First-principles data

## Ca$_{10.3}$O$_{62.1}$Al$_{6.9}$Si$_{20.7}$ glass
r2SCAN+rVV10 results
remark: a learned potential made the glass
vibrational entropy at 300 K: 1.90 k_B per atom
zero-point energy (ZPE): 92.0 meV/atom

## LiSr2(CN2)Br3 in Fd-3m
r²SCAN results
vibrational entropy at 50 K: 48.6 J/(mol K)
vibrational entropy at 100 K: 123.3 J/(mol K)
vibrational entropy at 200 K: 231.3 J/(mol K)
vibrational entropy at 298 K: 304.2 J/(mol K)
vibrational entropy at 600 K: 443.7 J/(mol K)
vibrational entropy at 1000 K: 552.6 J/(mol K)